gold fluoride AuF (P21/m, #11) by HSE06+SOC -> 300 K undoped thermopower along the axis of third-highest σ -465 uV/K, 600 K undoped thermopower along the axis of third-highest σ -380 uV/K, 900 K undoped thermopower along the axis of third-highest σ -348 uV/K
Y-Zr-Ru compound YZr2Ru (Immm, #71) by r²SCAN -> Y 4d partial density of states at the Fermi level per eV per Y atom 0.33, Zr 4d partial density of states at the Fermi level per eV per Zr atom 0.78, Ru 4d partial density of states at the Fermi level per eV per Ru atom 0.25
strontium copper germanide SrCuGe (P-6m2, #187) by r²SCAN -> real part of the dielectric function at 633 nm -6.5, imaginary part of the dielectric function at 633 nm 9.2
ZrTaS2Te2 (P3m1), Nb substituting for Ta, 1 in 4 by HSE06+D3(BJ) -> DOS within ~0.4 eV of EF 0.386 states/eV per atom
MgZrSn (Pnma) by r²SCAN -> optical reflectivity R at 450 nm 51 %, optical reflectivity R at 550 nm 47 %, optical reflectivity R at 633 nm 48 %, optical reflectivity R at 650 nm 48 %
Co24Pt5 (I-43m), interstitial Fe by r²SCAN (remark: with one Co atom pushed out of its site, with the framework broken) -> interstitial iron binding energy -2.23 eV
Nb4Mn6CoSi (P-3m1) by PBEsol -> shear modulus 112 GPa, modulus of elasticity 295 GPa
V-W-Mo compound V5WMo6 (Immm, #71) by r²SCAN -> V 3d partial density of states at the Fermi level per eV per V atom 0.50, W 5d partial density of states at the Fermi level per eV per W atom 0.26, Mo 4d partial density of states at the Fermi level per eV per Mo atom 0.38